First-principles data

V3CN2 [Ima2] was studied in PBEsol+DMFT, where its Sommerfeld coefficient γ equals 4.410 mJ/(mol K²).
Within PBEsol+DMFT, TaNb2Si6 [C222] is found to have a Sommerfeld coefficient γ of 8.379 mJ/(mol K²).
Within PBEsol+DMFT, Zr2Ti2O [P4/mmm, tetragonal] (biaxial ε∥ = -0.8%, (110) plane) is found to have a Sommerfeld coefficient γ of 16.830 mJ/(mol K²).
Sn2CrHf6 [P-62m, hexagonal] (biaxial ε∥ = +2.4%, (10-10) plane) was studied in PBEsol+DMFT, where its Sommerfeld coefficient γ equals 19.926 mJ/(mol K²).
FeScC2 [P4/nmm, tetragonal] was studied in PBEsol+DMFT, where its Sommerfeld coefficient γ equals 12.800 mJ/(mol K²).
Within PBEsol+DMFT, B27 TiSi (biaxial ε∥ = -0.8%, (100) plane) is found to have a Sommerfeld coefficient γ of 1.392 mJ/(mol K²).
NiBiO3 [R-3c, rhombohedral] was studied in PBEsol+DMFT, where its Sommerfeld coefficient γ equals 13.020 mJ/(mol K²).
Sc2NiGa [P4/mmm] was studied in PBEsol+DMFT, where its Sommerfeld coefficient γ equals 6.624 mJ/(mol K²).
Within PBEsol+DMFT, PtPdGe [I-4m2, tetragonal] is found to have a Sommerfeld coefficient γ of 2.028 mJ/(mol K²).
Sn2VS2Se4 [C2/m, monoclinic] (at the lattice parameters of TaSn2S2Se4) was studied in PBEsol+DMFT, where its Sommerfeld coefficient γ equals 36.180 mJ/(mol K²).
Within PBEsol+DMFT, Ni5V [P-62m, hexagonal] is found to have a Sommerfeld coefficient γ of 23.196 mJ/(mol K²).
Within PBEsol+DMFT, PdAg [Fddd] is found to have a Sommerfeld coefficient γ of 1.302 mJ/(mol K²).
Within PBEsol+DMFT, α-FeSi2(110) (d_slab = 7.6 Å) is found to have a Sommerfeld coefficient γ of 5.433 mJ/(mol K²).
Within PBEsol+DMFT, ZrFe4Pd [F-43m] is found to have a Sommerfeld coefficient γ of 179.82 mJ/(mol K²).
VN [P-62m, hexagonal] (at the lattice parameters of TiN) was studied in PBEsol+DMFT, where its Sommerfeld coefficient γ equals 1.998 mJ/(mol K²). In experiments on unstrained VN (B1, Fm-3m), the Sommerfeld coefficient is 8.6 mJ/(mol K²) (low-temperature specific heat).
V2Pd5 [C2/c] was studied in PBEsol+DMFT, where its Sommerfeld coefficient γ equals 39.312 mJ/(mol K²).